When the (11-1) face of Ag2GeTe3 (Cc, No. 9) (outermost layer half a layer of Ag, subsurface Te, from the bulk band edges) is calculated with r2SCAN+rVV10, the valence band maximum below the vacuum level is 4.93 eV.
We ran HSE06 on the (100) face of InGaSb2 (Pmn21, No. 31) (11.1 Å film) and found that its valence band maximum below the vacuum level is 4.87 eV.
We ran HSE06 on the (100) face of defect chalcopyrite zinc indium telluride (outermost layer Te, subsurface Te and ZnIn2, from the bulk band edges) and found that its valence band maximum below the vacuum level is 6.05 eV.
We ran r2SCAN+rVV10 on the (100) face of NaLiMgSnSe4 (I-4, No. 82) and found that its valence band maximum below the vacuum level is 6.24 eV.
When the (110) face of In2GaAlSe6 (C2/c, No. 15) (8.7 Å film) is calculated with r2SCAN+rVV10, the valence band maximum below the vacuum level is 6.05 eV.
When the (010) surface of Ca5Cu6O12 (P2/c) (ending in 2 Ca (out of 5 Ca) over 2 O and 2 O, from the bulk band edges) is calculated with r2SCAN (remark: The ionisation energy lies outside the usual range, so it may be wrong), the valence band maximum below the vacuum level is 2.38 eV.
We ran r2SCAN on the (102) face of GaBAs2 (I-42d, No. 122) and found that its valence band maximum below the vacuum level is 5.18 eV.
We ran r2SCAN on the (100) face of Cu2InAlSeS3 (P1, No. 1) (outermost layer S, subsurface In, from the bulk band edges) and found that its valence band maximum below the vacuum level is 5.44 eV.
We ran HSE06 on the (001) face of FeGa2Se4 (P-42m, No. 111) (outermost layer half a layer of Fe, subsurface 2 Se, from the bulk band edges) and found that its valence band maximum below the vacuum level is 6.86 eV.
When the (010) face of Ba2HfOS3 (Immm, No. 71) (12.4 Å film) is calculated with TM, the valence band maximum below the vacuum level is 4.21 eV.
We ran HSE06 on the (011) face of Y2Se2S (Immm, No. 71) (outermost layer Se, subsurface Y, from the bulk band edges) and found that its valence band maximum below the vacuum level is 6.20 eV.
When the (101) face of La2BiCuS5 (Pnma, No. 62) (outermost layer LaS, subsurface Bi, from the bulk band edges) is calculated with HSE06, the valence band maximum below the vacuum level is 5.54 eV.
When the (31-1) face of Hf3Sn2S8 (C2/m, No. 12) (outermost layer S, subsurface S and Hf, from the bulk band edges) is calculated with r2SCAN, the valence band maximum below the vacuum level is 5.60 eV.
We ran r2SCAN+rVV10 on the (20-1) face of Ag2In2SeS3 (C2, No. 5) (outermost layer Ag, subsurface S, from the bulk band edges) and found that its valence band maximum below the vacuum level is 5.77 eV.
When the (110) face of M-type gadolinium orthotantalate (C2/c, No. 15) (14.4 Å film) is calculated with HSE06, the valence band maximum below the vacuum level is 6.19 eV.
We ran HSE06 on the (10-10) face of LiMg4Os2H13 (P63/mmc, No. 194) (outermost layer half a layer of Mg4H6, subsurface 4 H, from the bulk band edges) and found that its valence band maximum below the vacuum level is 5.67 eV.